Calculated properties

Within DFT-r2SCAN, tetragonal Ca₂RhCu₃Ge₄ (space group P4̄m2, No. 115) is found to have an electric field gradient Vzz at Ca of -0.48 ×10²¹ V/m², an electric field gradient asymmetry η at the calcium nucleus of 0.70, a modulus of the calcium nuclear quadrupole coupling e²Qq/h of 0.475 MHz, a highest NQR transition frequency for Ca of 0.097 MHz, an electric field gradient Vzz at Rh of -1.44 ×10²¹ V/m² and an electric field gradient asymmetry η at the rhodium nucleus of 0.00.
monoclinic Cs₂ThI₈ (space group C2/m, No. 12) was studied in r²SCAN+rVV10, where its calculated band gap equals 1.93 eV.
Within r²SCAN+U, triclinic Li₅Fe₅Si₇O₂₄ (space group P1, No. 1) is found to have a μ0M of 0.10 T.
Within DFT-r2SCAN, monoclinic K₂AgIn₃Se₆ (space group C2/c, No. 15) is found to have an a of 11.778 Å, a lattice constant b of 11.764 Å, a c-axis length of 21.461 Å and an interaxial angle β of 98.11 °.
Within MACE-MPA-0 (machine-learned potential), hexagonal ScTiSnN (space group P6₃mc, No. 186) is found to have a wavenumber of the lowest-lying optical phonon at the Brillouin zone centre (negative if imaginary) of 61.87 1/cm.
Chromium replacing aluminum (CrAl) in monoclinic Al₄GeO₈ (space group C2/m, No. 12) (site 4i at 0.46 0 0.29) was studied in r²SCAN with HSE06 band edges, where its (0/-) CTL above the VBM equals 4.61 eV and its (0/-) CTL below the CBM equals 1.34 eV.
tetragonal Ru₄RhAl₅ (space group P4/mmm, No. 123) was studied in DFT-r2SCAN, where its resistivity temperature coefficient α at 300 K equals 0.38 % per K, its specific electrical resistance at 77 K equals 1.2 micro-ohm cm, its electrical resistivity ρ at 300 K of a 8 nm wire oriented along the most favourable of the three axes equals 13 micro-ohm cm, its current-weighted MFP at 300 K equals 9.6 nm, its Drude lifetime τD at T = 300 K equals 12 fs and its electron thermal conductivity ke at 300 K (WF law) equals 81 W/(m·K).
Within mBEEF, Sc2CoAs (space group Amm2) (+1.2% biaxial strain in the (010) plane) is found to have a density of states within about 0.2 eV of the Fermi energy of 0.560 states/eV per atom and a Fermi velocity averaged over the Fermi surface of 2.043 10⁵ m/s.
a film of tetragonal Sn (110) on orthorhombic Pd₇Se₄ (110) was studied in r²SCAN+rVV10, where its W_sep equals 2.24 J/m^2, its smallest cross-interface atomic separation equals 2.57 Å and its contact potential difference equals -0.537 eV.
monoclinic Y₂RuSn₂ (space group C2/m, No. 12) was studied in DFT-r2SCAN, where its unscreened Drude plasma energy equals 2.74 eV, its minimum unscreened ħω_p over polarizations equals 1.71 eV, its ħω of the lowest plasmon equals 14.56 eV, its fraction of incident sunlight absorbed by an opaque specimen equals 49 %, its visible light transmittance of a 10 nm film equals 31 % and its hyperbolic bandwidth equals 0.00 eV.
orthorhombic ordered Sr₃.₅Ca₀.₅CoFe₃O₁₂ (space group Amm2, No. 38) was studied in r²SCAN+U, where its net magnetization equals 0.75 μB per atom.
Within PET-OMat-S (machine-learned potential), bcc yttrium (space group Im3̄m, No. 229) (at 2 GPa) is found to have an elastic stiffness coefficient c11 of 22.47 GPa, an elastic stiffness coefficient c12 of 50.16 GPa and an elastic stiffness coefficient c44 of 19.20 GPa.
Within DFT-HSE06, ScRhNiGa (space group F-43m) is found to have a ΔHf of -0.85 eV atom⁻¹.
NaAs2S3 (space group Cm) was studied in r²SCAN+rVV10 shifted to the HSE06 gap, where its real part of the refractive index for E ∥ b at 589 nm equals 2.39, its refractive index for 589 nm light polarised parallel to the a-axis equals 2.51 and its refractive index along the c axis at 589 nm equals 2.91.
triclinic C₂₀H₃₄N₂NiO₄P₂S₄ (space group P1̄, No. 2) was studied in r²SCAN+rVV10, where its average atomic basin volume of sulfur from Bader analysis equals 30.8 Å3.
Within DFT-PBEsol, SrHg2Ga2 (space group P4/nmm) (+1% biaxial strain in the (110) plane) is found to have a V/N of 23.5 A^3/atom.
Within DFT-r2SCAN, a crystalline Zr₃NbN₄ electrode on ZrO₂ (remark: a learned potential made the glass) is found to have a separated-electrode WF of 2.451 eV and a work of separation W_sep without relaxation of 2.368 J/m^2.
rhombohedral Ba₂NiAl (space group R3m, No. 160) was studied in PET-OMat-S (machine-learned potential), where its V/N equals 36.0 A^3/atom.
Within r²SCAN+U, CuNiFe4O8 (space group C2/m) is found to have a calculated band gap of 1.57 eV.
Within DFT-r2SCAN, tetragonal Cu₃BSe₄ (space group I4̄2m, No. 121) is found to have an elastic tensor component C11 of 108 GPa, an elastic tensor component C12 of 75.5 GPa, an elastic tensor component C13 of 69.9 GPa, an elastic tensor component C33 of 119 GPa, an elastic tensor component C44 of 36.4 GPa and an elastic tensor component C66 of 43.1 GPa.
Ta4GeC2N (space group P-6m2) was studied in DFT-r2SCAN, where its average QTAIM charge of Ta equals 1.70 e, its average QTAIM charge of Ge equals -0.97 e, its average QTAIM charge of C equals -2.06 e and its average QTAIM charge of N equals -1.73 e.
Holes in monoclinic Pb₃TiO₅ (space group P2₁, No. 4) was studied in r²SCAN + SOC, where its peak thermoelectric power factor per relaxation time at 300 K equals 4.5 ×10¹⁰ W/(m K² s), its peak thermoelectric power factor per relaxation time at 600 K equals 10 ×10¹⁰ W/(m K² s) and its peak thermoelectric power factor per relaxation time at 900 K equals 13 ×10¹⁰ W/(m K² s).
tetragonal PdAgZn₂ (space group P4/mmm, No. 123) was studied in DFT-r2SCAN, where its average imaginary part of the interband relative permittivity (800–2500 nm) equals 12.
orthorhombic ordered W₀.₅Mo₀.₅O₃ (space group Amm2, No. 38) was studied in DFT-r2SCAN, where its k²_max (thickness-shear mode) equals 4.7 %, its highest transverse thin-film piezoelectric coefficient e31,f equals 0.43 C/m2 and its highest piezoelectric harvester figure of merit equals 1.9 GPa.